- Cs2BeSe2 (#65): r²SCAN+rVV10 computed electronic band gap 3.2 eV
- AgCuS (#62), silver-on-copper antisite, defect formation energy minimized over growth conditions: r²SCAN with HSE06 band edges formation energy at the VBM for charge state 0 0.24 eV, formation energy at the VBM for charge state -2 3.10 eV
- Na3Tm2InSe6 (#12), magnesium substituting for thulium: r²SCAN+rVV10 with HSE06 band edges (remark: further charges may be stable) number of unpaired electrons outside 4f shells in charge state 0 1, number of unpaired electrons outside 4f shells in charge state -1 0.00
- LaAg2Ga2 (I4/mmm): r2SCAN number of 5d electrons per lanthanum atom in filled states 2.1, centre of gravity of the occupied La 5d states with respect to the Fermi energy -1.97 eV, number of 4f electrons per lanthanum atom in filled states 0.1, centre of gravity of the occupied La 4f states with respect to the Fermi energy -1.62 eV, number of 4d electrons per silver atom in filled states 9.7, centre of gravity of the occupied Ag 4d states with respect to the Fermi energy -5.03 eV
- K2PbF4 (Pbam): r2SCAN G 14 GPa, modulus of elasticity 36 GPa
- Mn2Sn3O8 (#186): HSE06 net spin moment 0.0 Bohr magnetons per atom
- AgLaSn (P63/mmc): OFR2 E_form -0.7 eV atom⁻¹
- interface between BePd and 6H-SiC(0001): r2SCAN energy per unit interface area 1.63 J m⁻²
- Sr5BiNi2O10 (#139): r²SCAN+U Sr 4d partial density of states at the Fermi level per eV per Sr atom 0.009, Bi 6s partial density of states at the Fermi level per eV per Bi atom 0.11, Bi 6p partial density of states at the Fermi level per eV per Bi atom 0.032, Ni 3d partial density of states at the Fermi level per eV per Ni atom 0.16, O 2p partial density of states at the Fermi level per eV per O atom 0.20
- MnCmOTe2 (#12): r2SCAN density of states at the Fermi energy 0.22 per eV per atom
- BeAl2SiN4 (I-4): r2SCAN G 152 GPa, modulus of elasticity 372 GPa
- cubic Y2O3, fluorine substituting for oxygen neighboring zirconium substituting for yttrium: HSE06 (remark: shallow levels aren't counted) highest stable charge state q_max 2 e, min. stable charge state -2 e